Computed values

Calculations on Sr2ZnSbP (Cmc21) (at 600 K) with r2SCAN+rVV10 yield a median mean free path (MFP) of heat-conducting phonons of 13 nm, a thermal-conductivity-weighted median phonon group velocity of 2.1 km/s and a median relaxation time of heat-carrying phonons of 5.9 ps. Calculations on monoclinic Y₂O₃ (for T = 300 K) with DFT (r2SCAN) yield a median mean free path (MFP) of heat-conducting phonons of 29 nm, a thermal-conductivity-weighted median phonon group velocity of 3.6 km/s and a median relaxation time of heat-carrying phonons of 7.7 ps.